First-principles data

| crystal | symmetry | method | result |
|---|---|---|---|
| ErCu(TeO3)2Cl | P21/c | r²SCAN+U | mean Cu spin magnetic moment including the spin polarization it induces 1 Bohr magnetons |
| 2H-CrSe2 | - | r²SCAN | mean Cr spin magnetic moment including the spin polarization it induces 1.65 Bohr magnetons |